DFT results

When K2SeBr6 (potassium hexabromoselenate) (space group P4/mnc, #128) is calculated with r²SCAN+rVV10, the me* (∥ ab) is 0.56 m_0 and the electron effective mass along c is 0.48 m_0. When holes in the valence band of PrAgPb (space group P6_3mc, #186) is calculated with HSE06 hybrid DFT, the Seebeck coefficient (1e+18 cm⁻³ doping, 300 K) is -16 μV K⁻¹, the Seebeck coefficient (1e+19 cm⁻³ doping, 300 K) is -16 μV K⁻¹, the Seebeck coefficient (1e+20 cm⁻³ doping, 300 K) is -15 μV K⁻¹ and the Seebeck coefficient (1e+21 cm⁻³ doping, 300 K) is 8 μV K⁻¹. We ran r2SCAN meta-GGA on CsNaO2Cl (space group Cm, #8) and found that its N(E) within ~0.2 eV of EF is 1.580 states/eV per atom. We ran r2SCAN meta-GGA on ordered CuGaSe0.5S1.5 (space group C2, #5) (temperature: 300 K) and found that its cubic anharmonic force as a percentage of the harmonic force at classical thermal displacements is 21, its four-phonon share of heat-carrying phonon scattering in per cent is 12 and its percentage of κ_lat carried by phonon coherences is 1. We ran r²SCAN+rVV10 on CsCeS2Cl (space group P21/m) and found that its hole effective mass along the a axis is 1.7 m_0 and its hole eff. mass (b direction) is 4.4 m_0. When TiAuAl (space group I4mm, #107) is calculated with HSE06 hybrid DFT, the N(E) within ~0.2 eV of EF is 0.412 states/eV per atom and the mean Fermi speed is 5.286 10⁵ m/s. When Ti2VFe5B2 (space group P4/mbm) is calculated with r2SCAN meta-GGA, the Ti 3d contribution to N(EF) in states per eV per Ti atom is 0.17, the V 3d contribution to N(EF) in states per eV per V atom is 0.17, the Fe 3d contribution to N(EF) in states per eV per Fe atom is 0.60 and the B 2p contribution to N(EF) in states per eV per B atom is 0.063. We ran r²SCAN + spin-orbit coupling on CB electrons in Zr2NiAs2 (space group P6_3/mmc, #194) (remark: The undoped crystal's own electrons and holes change the coefficient by 10 μV/K or more up to 10²¹ per cm³ at 300 K, up to 10²¹ at 600 K and up to 10²¹ at 900 K, and the second set's often at heavier doping and lower temperature too. Those values hang on the overlap, and on giving electrons and holes the same relaxation time. r2SCAN can close a real gap. HSE06 gives these bands no gap) and found that its peak relaxation-time-normalized power factor at 600 K is 21 ×10¹⁰ W/(m K² s) and its peak relaxation-time-normalized power factor at 900 K is 33 ×10¹⁰ W/(m K² s). We ran the study of doping limits (r²SCAN, against HSE06's band edges) on K2Cd2O3 (space group P21/c) and found that its E_CBM − E_pin for n-type doping is -0.93 eV and its p-type pinning level E_pin − E_VBM is 0.80 eV. When La8Co2Ni (space group Cm, #8) is calculated with r2SCAN meta-GGA, the magnetization M is 0.00 μB per atom. We ran r2SCAN meta-GGA on Sr4GaSn3 (space group Amm2) and found that its V/N is 34.0 Å³/atom. We ran rVV10 on Tl2HCl (space group P4/mmm) and found that its V/N is 28.5 Å³/atom. We ran SevenNet-l3i5 (machine-learned potential) on BaCuPO4 (space group I-4, #82) and found that its lowest optical-branch frequency at the BZ center (negative for an imaginary mode) is -89.52 1/cm. We ran r²SCAN+U on CrPaTaO6 (space group C2/c) and found that its magnetization M is 0.44 μB per atom. We ran TPSS on TiWCu2Ge4 (space group P4mm, #99) and found that its calculated band gap is 0.00 eV. We ran r2SCAN meta-GGA on La7Pt5 (space group C2/m, #12) and found that its shear modulus G is 14.8 GPa, its Young's modulus E is 40.8 GPa, its ν is 0.38, its calculated density is 9.07 g cm⁻³, its bulk modulus of elasticity is 57.3 GPa and its universal anisotropic index is 2.3.